## Cu4CoSi2S7 (space group No. 5)
r2SCAN results
remark: not the ground state
electron band mass: 1.72 m_e

## Pb3MgNb2O9 (space group No. 8)
r2SCAN results
electron band mass: 1.20 m_e

## LuCuZn2Te4 (space group No. 160)
HSE06 with spin-orbit coupling where it matters, over all directions results
electron band mass: 0.47 m_e

## EuPS3 (space group No. 14)
r2SCAN results
electron band mass: 1.20 m_e

## Rb2TaOCl5 (space group No. 107)
r2SCAN+rVV10 results
electron band mass: 1.60 m_e

## NaSrBi (space group No. 189)
r2SCAN results
electron band mass: 0.08 m_e

## Rb4H2ClF (space group P2/m)
r2SCAN+rVV10 results
electron band mass: 0.53 m_e

## Cu2BiSbS2F4 (space group Amm2)
LDA results
electron band mass: 0.46 m_e

## CsYMgI6 (space group P312)
r2SCAN+rVV10 results
electron band mass: 3.00 m_e

## NaLiZnS2 (space group No. 156), same cell size and shape as NaLiZnSe2
r2SCAN results
electron band mass: 0.23 m_e

## MnGe3SSe3 (space group Cm)
r2SCAN results
remark: not the ground state
electron band mass: 0.21 m_e

## K2Pt (space group No. 225)
r2SCAN results
electron band mass: 0.52 m_e